Ca2MnAlO5 (Ima2) by PBEsol -> current-weighted electron mean free path at 300 K 3.1 nm, current spin polarization (majority spin positive) 100 %
Fe-Co compound FeCo (Fd-3m, No. 227) by PBEsol -> current-weighted electron mean free path at 300 K 50 nm, current spin polarization (majority spin positive) 90 %
Mn-Al compound MnAl3 (I4/mmm, No. 139) by PBEsol -> current-weighted electron mean free path at 300 K 6.9 nm, unsigned degree of spin polarization of the electric current 0.0 %
Gd-Sn compound GdSn2 (Cmcm, No. 63) by PBEsol -> current-weighted electron mean free path at 300 K 7.4 nm, unsigned degree of spin polarization of the electric current 0.0 %
Fe-Ni compound Fe15Ni (Pm-3m, No. 221) by PBEsol -> current-weighted electron mean free path at 300 K 7.0 nm, current spin polarization (majority spin positive) 42 %